compound	symmetry	theory	result
Ge3Si	P-4m2, tetragonal	GFN1-xTB (tight binding)	unit cell volume 94.88 Å³; number of formula units Z 1; volume per atom 23.72 Å³
cubic InN	-	GFN1-xTB (tight binding)	cell volume 139.3 Å³; number of atoms in the cell 8
B2 NiZn	-	hybrid DFT (HSE06)	unit cell volume (Z = 1) 23.61 Å³
TaNbB4	Immm	DFT-PBEsol	volume of the unit cell 108.8 Å³; number of formula units Z 2
Cs2SrMg2S4	C2/m, monoclinic	MACE-MPA-0+D3(BJ) (machine-learned potential)	unit cell volume 525.2 Å³; number of formula units Z 2
Zr3Ge	P42/n, tetragonal	r2SCAN+rVV10	volume of the unit cell (Z = 8) 669.8 Å³
LiMgGa10O16	C2221, orthorhombic	DFT-PBEsol	cell volume (Z = 4) 1147 Å³
LaNi12Zn	Fm-3c, cubic	DFT-PBE	unit-cell volume (112 atoms) 1435 Å³
D022 VNi3	I4/mmm	DFT (r2SCAN)	cell volume 86.84 Å³; number of formula units Z 2
Ta4W	I4/m, tetragonal	DFT-PBEsol	cell volume V 172.2 Å³; number of formula units Z 2; volume per atom 17.22 Å³
CdHg2SeTe2	Cmc21, orthorhombic	Stillinger-Weber (force field)	cell volume V (Z = 4) 760.7 Å³
AlB2-type TiB2	-	PET-OMAD-S (machine-learned potential)	unit cell volume 25.12 Å³; number of formula units Z 1; volume per atom 8.374 Å³
Cu2MgSiS4	Pmn21	DFT (r2SCAN)	unit cell volume (Z = 2) 297.4 Å³; volume per atom 18.59 Å³
Pt4S5Te3	Pm, monoclinic	rev-vdW-DF2	unit cell volume 247.6 Å³; number of formula units Z 1
GaBN2	P-4m2, tetragonal	DFT-PBEsol	volume of the conventional unit cell 33.43 Å³; number of formula units Z 1
RbLuSe2	R-3m, rhombohedral	SevenNet-0+D3(BJ) (machine-learned potential)	conventional cell volume (hexagonal axes) 346.2 Å³; number of atoms in the cell 12
delta-NbN	-	SCAN	conventional cell volume (Z = 4) 85.44 Å³
HfTi4C2N3	Imm2, orthorhombic	GFN1-xTB (tight binding)	conventional cell volume 195.0 Å³; number of atoms in the cell 20
BeCuAgGeTe4	I-4	MACE-MPA-0 (machine-learned potential)	volume of the conventional unit cell 448.6 Å³; number of atoms in the cell 16
Tl5Tm2Bi3Te10	R-3m, rhombohedral	r2SCAN+rVV10	cell volume (hexagonal axes, 60 atoms) 2053 Å³; volume per atom 34.22 Å³
hcp Ir	P63/mmc, hexagonal	DFT-PBEsol	cell volume V 28.30 Å³; number of atoms in the cell 2
TlPO3	P-421c	DFT (r2SCAN)	unit cell volume (40 atoms) 735.2 Å³
WSSe	R3m, rhombohedral	PBE+D3(BJ)	volume of the unit cell (hexagonal axes) 167.2 Å³; number of atoms in the cell 9; volume per atom 18.58 Å³
MgSiP2	Pna21, orthorhombic	PET-OMAD-S (machine-learned potential)	volume of the unit cell (Z = 4) 333.6 Å³; volume per atom 20.85 Å³